Computed values

- PuSe₂Cl₄ (No. 2): r²SCAN+rVV10 calculated band-gap energy (incl. SOC) 0.00 eV
- SrNi₂Pt₃ (No. 191): r²SCAN calculated band-gap energy (incl. SOC) 0.00 eV
- CoIrTe₆ (No. 148): HSE06 calculated band-gap energy (incl. SOC) 0.00 eV
- HfTa₂Si (No. 63): r²SCAN calculated band-gap energy (incl. SOC) 0.00 eV
- Ba3Bi2ThO9 (P-3m1): HSE06 calculated band-gap energy (incl. SOC) 0.00 eV
- Pr₃Au₆Sn₅ (No. 59): r²SCAN (remark: 4f levels left out) calculated band-gap energy (incl. SOC) 0.00 eV
- CaCo₄Sn₄Ge₂ (No. 121): r²SCAN calculated band-gap energy (incl. SOC) 0.00 eV
- Ag₂SiTe₄ (No. 121): r²SCAN+rVV10 calculated band-gap energy (incl. SOC) 0.00 eV
- ScHf₂Zr₄ (No. 166): r²SCAN calculated band-gap energy (incl. SOC) 0.00 eV
- NaLiBaSn (No. 216): HSE06 calculated band-gap energy (incl. SOC) 0.00 eV
- Ca₃Au₃Ge (No. 12): r²SCAN calculated band-gap energy (incl. SOC) 0.00 eV
- CdTe (No. 216): dielectric-dependent hybrid r²SCAN calculated fundamental gap including SOC 1.64 eV [lab value: band gap 1.5 eV (sphalerite, at Γ)]
- Th2CuSi3 (P-6m2): r²SCAN calculated band-gap energy (incl. SOC) 0.00 eV
- Si₀.₀₃₁C₀.₉₆₉ (No. 227), disordered solid solution: HSE06 calculated band-gap energy (incl. SOC) 4.84 eV, calculated E_g bowing factor 11.33 eV
- Ca₃Ga₂Bi₄ (No. 15): r²SCAN+rVV10 calculated band-gap energy (incl. SOC) 0.00 eV
- monoclinic ReO₂ (No. 14): r²SCAN calculated band-gap energy (incl. SOC) 0.00 eV